Compound	Space group	System	Method	Share of the lattice thermal conductivity that is tunnelling between modes at 300 K by the Boltzmann equation in r2SCAN, with one element's mass changed [%]	Share of the heat-carrying phonons' scattering that is by four-phonon collisions at 300 K by the Boltzmann equation in r2SCAN, with one element's mass changed [%]	Free path beyond which half of the heat is carried at 300 K by the Boltzmann equation in r2SCAN, with one element's mass changed [nm]	Lattice thermal conductivity along a at 300 K by the Boltzmann equation in r2SCAN, with one element's mass changed [W/(m K)]	Lattice thermal conductivity along b at 300 K by the Boltzmann equation in r2SCAN, with one element's mass changed [W/(m K)]	Lattice thermal conductivity along c at 300 K by the Boltzmann equation in r2SCAN, with one element's mass changed [W/(m K)]
HgCd4S5	R3m	temperature: 300, mass of: Hg, mass: 112.4	Boltzmann equation in r²SCAN, with Hg's mass set to 112.4	5.00	41.6	25.7	3.58	3.58	2.34
defect chalcopyrite Ga2ZnS4	-	temperature: 300, mass of: Zn, mass: 200.6	Boltzmann equation in r²SCAN, with Zn's mass set to 200.6	0.57	7.2	218.9	9.28	9.28	9.91